First-principles data

Q: What does r2SCAN meta-GGA give for Li4Ni2CoAlO8 (space group P-1)?
A: The magnetic moment is 0.00 μB per formula unit.

Task: estimate the r2SCAN+U result for Fe2SiO4 olivine.
Answer: magnetic moment 0.00 μB per formula unit

Task: estimate the r2SCAN meta-GGA result for LaGaGeO5 (space group C2/c).
Answer: magnetic moment 0.00 μB per formula unit

Q: What does PBE+U give for CaFe2Al2O7 (space group R-3c)?
A: The magnetic moment is 0.00 μB per formula unit.

Task: estimate the r2SCAN+rVV10 result for SrTiCl6 (space group P1).
Answer: magnetic moment 0.00 μB per formula unit

Q: What does WC give for CoNi2Cu (space group R3m)?
A: The magnetic moment is 2.69 μB per formula unit.

Task: estimate the r2SCAN meta-GGA result for rhombohedral Cr2S3 (space group R-3).
Answer: magnetic moment 0.00 μB per formula unit

Task: estimate the r2SCAN+U result for AgMo3O10 (space group Pnna) (remark: the magnetic order is undecided).
Answer: magnetic moment 1.00 μB per formula unit

Task: estimate the r2SCAN meta-GGA result for CrPd12Sn3 (space group P4/mmm).
Answer: magnetic moment 0.00 μB per formula unit

Q: What does LAK give for BaCaFe2O6 (space group P4/mmm) (remark: another spin order may be lower)?
A: The magnetic moment is 8.01 μB per formula unit.

Q: What does r2SCAN meta-GGA give for Ho3Ru2Ge3 (space group Cmcm) (remark: 4f moments left out)?
A: The magnetic moment is 0.00 μB per formula unit.

Q: What does r2SCAN meta-GGA give for Fe2Pt2Ni5 (space group C2/m)?
A: The magnetic moment is 10.55 μB per formula unit.

Q: What does r2SCAN meta-GGA give for Nd3Pt7Sb4 (space group C2/m) (remark: 4f moments left out)?
A: The magnetic moment is 0.00 μB per formula unit.

Q: What does DFT (PBE) give for MoLi7 (space group Fm-3m) (remark: another spin order may be lower)?
A: The magnetic moment is 3.26 μB per formula unit.

Task: estimate the DFT (PBEsol) result for MnHfF6 (space group R-3) (remark: other calculations of this phase find no net moment).
Answer: magnetic moment 5.00 μB per formula unit

Task: estimate the r2SCAN meta-GGA result for Al6C5 (space group P-3m1).
Answer: magnetic moment 0.00 μB per formula unit

Task: estimate the r2SCAN meta-GGA result for SrZr3CS5 (space group C2/m).
Answer: magnetic moment 0.00 μB per formula unit

Q: What does r2SCANh give for KLaO2 (space group R-3m)?
A: The magnetic moment is 0.00 μB per formula unit.

Task: estimate the r2SCAN meta-GGA result for CdSO4 (space group P6_222).
Answer: magnetic moment 0.00 μB per formula unit

Task: estimate the HSE06 hybrid DFT result for Ni9ZnSn2 (space group P4/mmm).
Answer: magnetic moment 4.75 μB per formula unit

Q: What does r2SCAN meta-GGA give for La3LuO6 (space group C2/m)?
A: The magnetic moment is 0.00 μB per formula unit.

Q: What does r2SCAN+rVV10 give for Cs2LiScI6 (space group Fm-3m)?
A: The magnetic moment is 0.00 μB per formula unit.

Q: What does r2SCAN meta-GGA give for CsCl-type NiAl?
A: The magnetic moment is 0.00 μB per formula unit.

Task: estimate the r2SCAN+U result for Fe2GeO4 (space group Fd-3m).
Answer: magnetic moment 0.00 μB per formula unit

Task: estimate the r2SCAN meta-GGA result for CoPt3Sb8 (space group R-3).
Answer: magnetic moment 0.00 μB per formula unit

Task: estimate the r2SCAN meta-GGA result for CaSb2O4 (space group C2/m).
Answer: magnetic moment 0.00 μB per formula unit

Task: estimate the r2SCAN meta-GGA result for DyRu2Si2 (space group I4/mmm) (remark: 4f moments left out).
Answer: magnetic moment 0.00 μB per formula unit

Q: What does r2SCAN+rVV10 give for LiBiTe2 (space group Fd-3m)?
A: The magnetic moment is 0.00 μB per formula unit.

Task: estimate the r2SCAN+rVV10 result for hydrohalite (NaCl·2H2O).
Answer: magnetic moment 0.00 μB per formula unit

Q: What does r2SCAN+rVV10 give for KNa2Au3Te3 (space group R-3c)?
A: The magnetic moment is 0.00 μB per formula unit.

Q: What does r2SCAN meta-GGA give for Nb8Rh (space group R-3)?
A: The magnetic moment is 0.00 μB per formula unit.

Task: estimate the r2SCAN meta-GGA result for HfFeAl5 (space group P4/mmm).
Answer: magnetic moment 0.00 μB per formula unit